| compound | space group | system | theory | remark | result |
|---|---|---|---|---|---|
| SrAg2SnSeS3 | P1, #1 | - | r2SCAN+rVV10 and r2SCAN | - | longitudinal e_max 0.29 C/m²; largest longitudinal piezoelectric modulus d 9.1 pC/N; maximum shear piezoelectric coefficient d 18.6 pC/N; absolute value of the hydrostatic piezoelectric charge coefficient 3.2 pC/N; longitudinal g_max 64.4 mV m/N; square of the maximum thickness-mode electromechanical coupling factor 0.8 % |
| ceria (cerium(IV) oxide) | - | Li interstitial, optimal growth conditions for forming the defect | r2SCAN with HSE06 band edges | further charges may be stable | formation energy (EF = Eg/2) -0.06 eV |
| Fr3TiCl6 | C2/c, #15 | - | r2SCAN+U+rVV10 | - | absolute difference between majority- and minority-spin VBM energies 1.74 eV; E_CBM(opposite spin) − E_CBM 0.62 eV |
| Mn3NiSi | P213 | - | r2SCAN | - | incompressibility 123 GPa |
| HfP2S6 | Fdd2 | - | r2SCAN+rVV10 | - | theoretical density 3.06 g/cm3 |
| Hf3Al3C5 | P6_3/mmc, #194 | germanium dissolved at low concentration | PBEsol | - | heat of solution of germanium on the carbon sublattice 1.91 eV; C-site substitutional solution enthalpy of Ge at solute saturation 1.97 eV; relaxation volume of Ge on the C site 14.2 Å³ |
| Ba2NdMoO6 | P-1 | - | r2SCAN+U shifted to the HSE06 gap | - | n∞ 2.20; optical permittivity ε_opt 4.82; index of refraction n for 589 nm light 2.28; static electronic birefringence 0.055; 589 nm birefringence 0.068; energy at which direct absorption first reaches 1 per micrometre 3.08 eV |
| Rb3MnCl5 | I4/mcm, #140 | - | r2SCAN+U+rVV10 | - | highest phonon frequency ω_max 337 cm^-1; frequency of the highest longitudinal optical (LO) mode at the Γ point 337 cm^-1; ⟨ωph⟩ 117 cm^-1; TD derived from the average phonon frequency 225 K; widest phononic band gap 121 cm^-1; E_ZPE 21.8 meV atom⁻¹ |